Simulation summary

ZrSi3O8 in Cmmm, #65
functional: rigid-ion Morse (force field)
unit cell volume (24 atoms): 226.1 Å³
volume per atom: 9.419 Å³

Na4NiPdAs4 in C2/m, #12
functional: GGA-PBEsol
unit cell volume (Z = 2): 425.3 Å³

CuGaO2 in Pna21
functional: r²SCAN
unit cell volume: 190.7 Å³
number of atoms in the cell: 16

AgBiP2S6 in P-1
functional: SCAN
unit cell volume (Z = 2): 455.8 Å³
volume per atom: 22.79 Å³

RbMnFeF6 in Imma
functional: GGA-PBE
unit cell volume: 594.0 Å³
number of formula units Z: 4

ScGaY2N4 in Pm, #6
functional: r²SCAN
unit cell volume: 122.2 Å³
number of atoms in the cell: 8

Ti2CO in I4_1/amd, #141
functional: r²SCAN
unit cell volume (Z = 4): 159.5 Å³

RhTeS2 in R-3m, #166
functional: r²SCAN
unit cell volume (hexagonal axes, Z = 3): 254.2 Å³

Be2Hg2Se3S in Pm, #6
functional: GGA-PBEsol
unit cell volume (8 atoms): 170.1 Å³
volume per atom: 21.26 Å³

MgHg2Te3 in P-3m1, #164
functional: PET-OMAD-S (machine-learned potential)
unit cell volume (6 atoms): 161.0 Å³
volume per atom: 26.83 Å³

MnFe2Co3Ni4 in Pmm2
functional: GGA-PBEsol
remark: doubtful
unit cell volume: 105.1 Å³
number of atoms in the cell: 10

Ga3ScO6 in Cm
functional: GFN1-xTB (tight binding)
unit cell volume (Z = 2): 215.3 Å³

CrCu4 in I4/m, #87
functional: r²SCAN
unit cell volume (Z = 2): 122.1 Å³
volume per atom: 12.21 Å³

Pb13O10Br6 in C2/c, #15
functional: r²SCAN
unit cell volume: 2891 Å³
number of atoms in the cell: 116

In2PSb in I-42d, #122
functional: r²SCAN
unit cell volume: 481.4 Å³
number of formula units Z: 4
volume per atom: 30.09 Å³

CuBi2S3F in P2_1/m, #11
functional: GGA-PBEsol
unit cell volume: 273.9 Å³
number of formula units Z: 2

RhPd5 in P4/mmm, #123
functional: HSE
unit cell volume: 88.20 Å³
number of atoms in the cell: 6

RhCuF6 in Cm, #8
functional: r²SCAN+rVV10
unit cell volume: 563.4 Å³
number of atoms in the cell: 48
volume per atom: 11.74 Å³

FeCoNiGa in F-43m, #216
functional: r²SCAN
unit cell volume (16 atoms): 187.8 Å³

RbAgBrI in R3m, #160
functional: PBE+D3(BJ)
unit cell volume (hexagonal axes): 407.8 Å³
number of formula units Z: 3

Cd6RuPtC2 in P4/mmm
functional: GGA-PBEsol
unit cell volume (Z = 1): 170.5 Å³

La2GaSn in Amm2, #38
functional: r²SCAN
unit cell volume: 243.1 Å³
number of atoms in the cell: 8

MgCd3(CO3)4 in R-3, #148
functional: r²SCAN
unit cell volume (hexagonal axes): 653.4 Å³
number of atoms in the cell: 60

BaSrHfZrO6 in P4_2/mmc, #131
functional: GGA-PBEsol
unit cell volume: 284.7 Å³
number of formula units Z: 2

C2H9FeNO7P2 in P-1
functional: r²SCAN+U+rVV10
unit cell volume (44 atoms): 392.5 Å³

CrRh3Pt2 in Cmmm, #65
functional: r²SCAN
unit cell volume (24 atoms): 338.6 Å³
volume per atom: 14.11 Å³

SrZnPdGe2 in I-4m2, #119
functional: r²SCAN+SOC
unit cell volume: 197.5 Å³
number of atoms in the cell: 10

titanium nitride bromide (TiNBr) in R-3m, #166
functional: DFT-LDA
unit cell volume (hexagonal axes): 277.9 Å³
number of formula units Z: 6

NiCu3Be4 in Im-3m, #229
functional: r²SCAN
unit cell volume: 149.4 Å³
number of atoms in the cell: 16

LaYO4 in P1
functional: r²SCAN
unit cell volume: 170.1 Å³
number of formula units Z: 2

ZnAlAsSe in R3m
functional: r²SCAN
unit cell volume (hexagonal axes, 12 atoms): 273.4 Å³

Sr2YScPt4Zn2 in C222, #21
functional: r²SCAN
unit cell volume (20 atoms): 440.8 Å³